When the cation-ordered rock-salt Li3NbO4 (100)/cubic CaSe (100) interface is calculated with r2SCAN+rVV10 with HSE06 band edges, the valence band offset of the film with respect to the substrate is -2.97 eV and the conduction band offset of the film with respect to the substrate is -0.33 eV. When the cubic InAs (100)/tetragonal InGaAs2 (001) [zincblende (100)] interface, coincidence cell 4 is calculated with hybrid DFT (HSE06) (remark: not checked against measurements), the valence band offset of the film with respect to the substrate is -0.05 eV and the conduction band offset of the film with respect to the substrate is -0.35 eV.